compound; space group; theory; longitudinal speed of sound [km/s]; transverse speed of sound [km/s]; Debye temperature [K]; expt.
BaIrO3; Pm-3m; revTPSS; 5.42; 2.82; 400; BaIrO3 (3C): Debye temperature 335 K (calorimetric, low-temperature specific heat)